First-principles data

Crystal  Space group  System  Theory  Result
Sr2ScSbO6  P21/c  121Sb Mössbauer spectrum  DFT-r2SCAN  Sb Mössbauer shift δ (w.r.t. InSb) 8.62 mm/s; e²qQ for Sb -0.21 mm/s; principal component of the electric field gradient at the antimony site 0.48 ×10²¹ V/m²; Sb-site field-gradient asymmetry parameter 0.44
SrLa2SnO  P4/mmm  -  r2SCAN+rVV10  optical absorption per unit volume of a small spherical particle in water between 400 and 700 nm 18 μm²/μm³; optical absorption per unit volume of a small spherical particle in water between 700 and 1350 nm 11 μm²/μm³